DFT results

Q: What does r2SCAN+U give for WFeNdNaO<sub>6</sub> in P2<sub>1</sub> (remark: 4f levels left out)?
A: The spontaneous polarization P<sub>s</sub> is 16.0 μC cm⁻² and the upper limit of the energy barrier to polarisation reversal is 15.2 meV/atom.

Q: What does DFT-r2SCAN give for WAgCa<sub>2</sub>O<sub>6</sub> in P1?
A: The spontaneous polarization P<sub>s</sub> is 56.7 μC cm⁻², the upper limit of the energy barrier to polarisation reversal is 24.9 meV/atom, the polar double-well depth (upper bound) is -11.7 meV/atom, the ideal polarisation reversal field (upper limit) is 13.0 MV/cm and the energy difference ΔE (non-polar reference minus polar structure) is -11.7 meV/atom.